Ga1 P1 Se4 (P2₁/c) by r2SCAN+rVV10 and r2SCAN -> Fröhlich coupling constant α for electrons 0.768, electron polaron stabilization energy 20 meV, electron polaron mass 1.0 m_0, α_h 0.797, polaron binding energy E_p (holes) 21 meV, h⁺ polaron eff. mass 1.1 m_0
Al1 Ba3 Cl1 S4 (Pnma) by r2SCAN+rVV10 and r2SCAN -> Fröhlich coupling constant α for electrons 3.02, electron polaron stabilization energy 88 meV, electron polaron mass 1.5 m_0, α_h 4.38, polaron binding energy E_p (holes) 130 meV, h⁺ polaron eff. mass 6.0 m_0
antifluorite lithium sulphide (Fm3̄m) by r2SCAN -> Fröhlich coupling constant α for electrons 1.34, electron polaron stabilization energy 79 meV, electron polaron mass 0.51 m_0, α_h 2.38, polaron binding energy E_p (holes) 143 meV, h⁺ polaron eff. mass 2.1 m_0
Al3 N4 Y1 (Cm) by r2SCAN -> Fröhlich coupling constant α for electrons 0.675, electron polaron stabilization energy 63 meV, electron polaron mass 0.33 m_0, α_h 2.59, polaron binding energy E_p (holes) 250 meV, average LO phonon energy 93 meV
Cu3ScS3 (R-3) by r2SCAN -> Fröhlich coupling constant α for electrons 0.949, electron polaron stabilization energy 35 meV, electron polaron mass 1.2 m_0, α_h 0.665, polaron binding energy E_p (holes) 25 meV, h⁺ polaron eff. mass 0.68 m_0
F1 Ge4 Na5 O16 Pr4 (I4̄) by r2SCAN -> Fröhlich coupling constant α for electrons 2.82, electron polaron stabilization energy 144 meV, electron polaron mass 0.83 m_0, average LO phonon energy 49 meV
K2PdCl4 (P4/mmm) by r2SCAN+rVV10 and r2SCAN -> Fröhlich coupling constant α for electrons 4.15, electron polaron stabilization energy 93 meV, α_h 7.51, average LO phonon energy 21 meV
sodium monophosphide (P2₁2₁2₁) by r2SCAN -> Fröhlich coupling constant α for electrons 1.36, electron polaron stabilization energy 28 meV, electron polaron mass 0.59 m_0, α_h 1.52, polaron binding energy E_p (holes) 31 meV, h⁺ polaron eff. mass 0.91 m_0
molybdenum dibromide dioxide (Cc) by r2SCAN+rVV10 and r2SCAN -> Fröhlich coupling constant α for electrons 0.943, electron polaron stabilization energy 59 meV, electron polaron mass 1.4 m_0
Ag2 In1 O4 Sc1 (P3̄m1) by r2SCAN -> Fröhlich coupling constant α for electrons 0.877, electron polaron stabilization energy 58 meV, electron polaron mass 0.47 m_0, α_h 1.63, polaron binding energy E_p (holes) 108 meV, average LO phonon energy 65 meV
Nd4Cu2O7 (C2/m) by r2SCAN -> Fröhlich coupling constant α for electrons 1.91, electron polaron stabilization energy 91 meV, electron polaron mass 0.68 m_0, α_h 5.85, average LO phonon energy 47 meV
C7H6N4Zn (C2/c) by r2SCAN+rVV10 and r2SCAN -> Fröhlich coupling constant α for electrons 1.71, electron polaron stabilization energy 69 meV, electron polaron mass 3.0 m_0, α_h 3.00, polaron binding energy E_p (holes) 124 meV, h⁺ polaron eff. mass 12 m_0
Ba4 O10 Sn3 (Cmce) by r2SCAN -> Fröhlich coupling constant α for electrons 2.67, electron polaron stabilization energy 117 meV, electron polaron mass 0.68 m_0, average LO phonon energy 42 meV
A-type promethium sesquioxide by r2SCAN -> Fröhlich coupling constant α for electrons 2.34, electron polaron stabilization energy 153 meV, electron polaron mass 1.2 m_0, α_h 3.13, polaron binding energy E_p (holes) 207 meV, h⁺ polaron eff. mass 2.7 m_0
Te2 Tl1 Tm1 (R3̄m) by r2SCAN+rVV10 and r2SCAN -> Fröhlich coupling constant α for electrons 1.46, electron polaron stabilization energy 23 meV, electron polaron mass 0.66 m_0, α_h 0.854, polaron binding energy E_p (holes) 14 meV, h⁺ polaron eff. mass 0.24 m_0
indium monoxide (I4/mmm) by r2SCAN -> Fröhlich coupling constant α for electrons 0.589, electron polaron stabilization energy 37 meV, electron polaron mass 0.17 m_0, α_h 1.26, polaron binding energy E_p (holes) 82 meV, average LO phonon energy 63 meV
orthorhombic cesium lead tribromide by r2SCAN+rVV10 and r2SCAN -> Fröhlich coupling constant α for electrons 5.18, electron polaron stabilization energy 87 meV, α_h 6.23, average LO phonon energy 15 meV
CdCON2H4Cl2 (P-1) by r2SCAN+rVV10 and r2SCAN -> Fröhlich coupling constant α for electrons 2.71, electron polaron stabilization energy 109 meV, electron polaron mass 1.0 m_0, average LO phonon energy 39 meV
Ba1 O4 Tm2 (Pnma) by r2SCAN -> Fröhlich coupling constant α for electrons 2.28, electron polaron stabilization energy 151 meV, electron polaron mass 1.0 m_0, α_h 4.38, polaron binding energy E_p (holes) 302 meV, average LO phonon energy 65 meV
Hf1 Ni4 Sb4 Ti2 (I4̄2m) by r2SCAN -> Fröhlich coupling constant α for electrons 0.267, electron polaron stabilization energy 8.5 meV, average LO phonon energy 32 meV
F5 Ga1 Mg1 (C222₁) by r2SCAN -> Fröhlich coupling constant α for electrons 3.53, electron polaron stabilization energy 223 meV, electron polaron mass 1.2 m_0, α_h 16.7, average LO phonon energy 60 meV
B6 F2 O11 Sr3 (P2₁) by r2SCAN -> Fröhlich coupling constant α for electrons 3.27, electron polaron stabilization energy 205 meV, electron polaron mass 1.2 m_0, α_h 17.4, average LO phonon energy 60 meV
Ag2 Cd1 Se2 Si1 Te2 (C2) by r2SCAN+rVV10 and r2SCAN -> Fröhlich coupling constant α for electrons 0.277, electron polaron stabilization energy 5.7 meV, electron polaron mass 0.12 m_0, average LO phonon energy 20 meV
pyrite-type magnesium ditelluride (Pa3̄) by r2SCAN+rVV10 and r2SCAN -> Fröhlich coupling constant α for electrons 0.500, electron polaron stabilization energy 16 meV, electron polaron mass 0.54 m_0, average LO phonon energy 31 meV